Computed values

Crystal	Space group	Functional	Remark	Result
TaAg3	Fm-3m	HSE06	-	volume of the conventional unit cell (16 atoms) 274.6 Å³
LiHTe	P21/m	r²SCAN	doubtful: it relaxed to a cell whose proportions differ from the given one's by over 8%	cell volume V (Z = 2) 125.3 Å³
InAlN2	R3m	AM05	-	conventional cell volume (hexagonal axes, 24 atoms) 310.3 Å³; volume per atom 12.93 Å³
CdMgC	F-43m, No. 216	r²SCAN	-	cell volume (Z = 4) 176.5 Å³
SiAs$_{4}$Te$_{7}$	P-3m1, No. 164	r²SCAN+rVV10	-	cell volume V (Z = 1) 328.6 Å³
Mo$_{4}$GeSn$_{3}$	P-6m2, No. 187	r²SCAN	-	volume of the unit cell 144.7 Å³; number of formula units Z 1
CaF2	Fm-3m	PBE0	-	volume of the unit cell (Z = 4) 163.1 Å³
MgPo	F-43m, No. 216	HSE06	-	unit cell volume (8 atoms) 294.5 Å³; volume per atom 36.81 Å³
HfCdMgGeO$_{6}$	R3, No. 146	r²SCAN	-	volume of the conventional unit cell (hexagonal axes, Z = 3) 330.7 Å³; volume per atom 11.02 Å³
Rh$_{2}$NpGe$_{2}$	I4/mmm, No. 139	r²SCAN	-	conventional cell volume (10 atoms) 179.1 Å³
B20 NiSi	-	SevenNet-l3i5 (machine-learned potential)	-	cell volume V (8 atoms) 91.74 Å³; volume per atom 11.47 Å³
PrCo2Ge2	I4/mmm	r²SCAN	-	cell volume V (10 atoms) 169.0 Å³
Co$_{3}$IrSi$_{4}$	R3, No. 146	PET-OMat-S (machine-learned potential)	-	conventional cell volume (hexagonal axes) 279.0 Å³; number of formula units Z 3; volume per atom 11.63 Å³
Pd$_{2}$W$_{3}$V	P4mm, No. 99	r²SCAN	-	unit cell volume 90.47 Å³; number of atoms in the cell 6; volume per atom 15.08 Å³
CoNiPr$_{2}$O$_{6}$	R-3, No. 148	r²SCAN+U	-	unit cell volume (hexagonal axes) 338.1 Å³; number of formula units Z 3
Al$_{2}$CaGe$_{2}$	P-3m1, No. 164	revTPSS	-	volume of the conventional unit cell (5 atoms) 107.0 Å³
Al$_{6}$WTi	C2/m, No. 12	r²SCAN	-	conventional cell volume (16 atoms) 241.7 Å³
Ni$_{2}$La	C2/m, No. 12	r²SCAN	-	unit-cell volume 222.1 Å³; number of formula units Z 4
GaIn$_{2}$Cu$_{3}$Se$_{6}$	C2, No. 5	r²SCAN	-	unit cell volume 1134 Å³; number of formula units Z 4
LiMnVO4	Cmcm	r²SCAN+rVV10	-	cell volume V 308.0 Å³; number of formula units Z 4
SnAgTe$_{2}$	R-3m, No. 166	r²SCAN+rVV10	-	cell volume V (hexagonal axes) 326.5 Å³; number of formula units Z 3
Mg$_{5}$Se$_{4}$Te	I-4m2, No. 119	r²SCAN	-	conventional cell volume 551.3 Å³; number of formula units Z 2
Ga$_{3}$InP$_{2}$Sb$_{2}$	C2, No. 5	GGA-PBEsol	-	cell volume V 403.3 Å³; number of formula units Z 2
WTaN$_{2}$	P3m1, No. 156	GGA-PBEsol	-	unit cell volume (4 atoms) 49.02 Å³